Simulation summary

r2SCAN gives non-crystalline Ta66N34 (remark: a learned potential made the glass; some cells are partly ordered; not converged) a thermopower at 300 K of -1.8 μV/K.

r2SCAN predicts that non-crystalline Zr50Ta10B5N35 (remark: a learned potential made the glass; some cells are partly ordered; not converged) has a thermopower at 300 K of 1.3 μV/K.